First-principles data

We ran r2SCAN+rVV10 on NiAs-type magnesium selenide [No. 194] and found that its largest eigenvalue of κ_lat (r2SCAN, phonon BTE, T = 300 K) is 6.79 W/m·K.

When an O-site vacancy in orthorhombic ordered Ba0.5Ca0.5O [No. 62] (4c site (0.16, 0.25, 0.75), most favorable growth conditions for this defect) is calculated with r2SCAN with HSE06 band edges (remark: further charges may be stable), the defect formation energy at the valence band maximum (q = +2) is -4.84 eV, the defect formation energy at the valence band maximum (q = +1) is -2.50 eV and the defect formation energy at the valence band maximum (q = 0) is 1.16 eV.

We ran hybrid DFT (HSE06) on tetragonal USrLi2F8 [No. 82] and found that its magnitude of the largest U magnetic moment within atomic spheres is 1.70 Bohr magnetons.

When a neutral Se-on-Pd antisite (next to 6 Se) in Pd3Se4 [R-3m] (28-atom cell) is calculated with optB88-vdW, the density of states within about 0.4 eV of the Fermi energy is 0.439 states/eV per atom.

We ran hybrid DFT (HSE06) on substitutional Y on the Zr site adjacent to substitutional Y on the Zr site in monoclinic zirconium(IV) oxide [No. 14] (remark: the host may rearrange around Y_Zr–Y_Zr(+2); the host may rearrange around Y_Zr–Y_Zr(+1)) and found that its (2+/1+) thermodynamic transition level above the valence band edge is 0.27 eV and its (2+/1+) thermodynamic transition level below the conduction band edge is 4.94 eV.

When RbLiCl2 [P4/nmm] is calculated with hybrid DFT (HSE06), the volume per atom is 26.5 Å3/atom.

When monoclinic BiLiBr4 [No. 12] is calculated with DFT (r2SCAN), the formation energy is -1.12 eV atom⁻¹.

When a platinum dioxide/tellurium dioxide heterobilayer is calculated with r2SCAN+rVV10, the interfacial binding energy (Eb) is 17.2 meV/Å², the interlayer spacing is 2.68 Å and the interfacial dipole step ΔV is 0.163 eV.

We ran DFT (r2SCAN) on KBiO2 [C2/c] and found that its electron Fröhlich coupling constant is 2.24, its binding energy of the electron polaron is 113 meV, its electron-polaron mass m_pol is 0.99 m_e, its Fröhlich coupling constant α for holes is 3.34, its polaron binding energy Ep (holes) is 166 meV and its polaronic hole mass is 3.1 m_e.

When a (001) film of LaSi (about 12 Å thick, with Y for the outermost La) is calculated with DFT (r2SCAN), the calculated VBM–CBM gap is 0.00 eV.

We ran DFT (r2SCAN) on orthorhombic Pb3MgSe2Te2 [No. 35] (in the MgHg3Se2Te2 lattice) and found that its average nearest-neighbour interatomic distance is 2.668 Å and its mean distance between the lead site and the 4 closest atoms is 2.893 Å.

We ran DFT (r2SCAN) on tetragonal Ta2Ba3S7 [No. 139] and found that its crystal elongation from the Wulff construction is 1, its particle flatness (Wulff model) is 1.34, its fraction of the Wulff shape covered by the predominant {hkl} family is 39 %, its area-weighted mean surface energy from the Wulff construction is 0.48 J m-2, its formation energy of a 5 nm nanoparticle is -1.737 eV atom⁻¹ and its degree of sphericity of the equilibrium crystal habit is 0.88.